{"compound": "cubic gadolinium boride (GdB6)", "space_group": "Pm-3m", "method": "MACE-MPA-0 (machine-learned potential)", "volume of the conventional unit cell (7 atoms) [Å³]": 69.74}